{"formula": "NaBi2PaS6", "sg": "R3", "xc": "r²SCAN+rVV10 shifted to the HSE06 gap", "ordinary refractive index at 589 nm": 3.17, "c-axis refractive index at 589 nm": 3.12}